Simulation summary

compound  space group  case  functional  remark  result
LiAlTeSe  Cc  -  r2SCAN+rVV10  -  energy above hull (E_hull) 11 meV/atom; atomization energy per atom 3.67 eV atom⁻¹; mass density 3.82 g/cm³; SOC-corrected formation energy -1.021 eV atom⁻¹
Cu5 Sc4 Y1  P4/mmm, no. 123  -  r2SCAN meta-GGA  -  partial DOS of Y 4d states at E_F per eV and Y atom 0.72; partial DOS of Sc 3d states at E_F per eV and Sc atom 0.73; partial DOS of Cu 3d states at E_F per eV and Cu atom 0.094
Au2 Ba1 In1 Se4  I222, no. 23  -  r2SCAN+rVV10  -  product of resistivity and electron mean free path along the least favourable axis 54.1 ×10⁻¹⁶ Ω m²
post-perovskite calcium stannate  -  under uniaxial strain of +2% in the [100] direction, other dimensions fixed  r2SCAN meta-GGA  -  lowest zone-centre optic mode frequency (negative when imaginary) 87.80 1/cm; orientationally averaged electronic relative permittivity ε_r,∞ 3.963; directionally averaged long-wavelength refractive index 1.991
Ca3 O7 Ti2  Cmc2₁, no. 36  -  r2SCAN meta-GGA  -  maximum directional lattice thermal conductivity at 300 K from the Boltzmann transport equation with r2SCAN 3.63 W/m-K
Lu1 Pt1 Sn1  P6̄2m, no. 189  -  r2SCAN meta-GGA  -  bulk modulus 126 GPa
AgGa5  P4/mmm  -  r2SCAN meta-GGA  -  nearest-neighbour bond length d(Ag–Ga) 2.88 Å; nearest-neighbour spacing d(Ga–Ga) 2.88 Å
Hf5 O32 Pb3 Si8  P4̄m2, no. 115  (201) surface plane  r2SCAN+rVV10  -  surface energy γ 1.50 J m-2
B2 Ba1 Se4  Cc, no. 9  potassium incorporated on the barium sublattice  r2SCAN+rVV10 with HSE06 band edges  further charges may be stable  FWHM at 300 K of the luminescence from electron capture by a centre of charge 0 0.44 eV
C₁₅H₁₂MoN₂O₆  P1̄, no. 2  -  r2SCAN+rVV10  -  energy separation ΔE to the next valence band 0.14 eV
Cd1 F6 Na1 Sc1  P4₂nm, no. 102  -  r2SCAN meta-GGA  -  in-plane (ab) electron effective mass 0.70 m_0; electron m* (∥ c) 0.69 m_0
MgNi2AsO6  P1  -  r2SCAN+U  -  energy above hull (E_hull) 47 meV/atom; mass density 5.42 g/cm³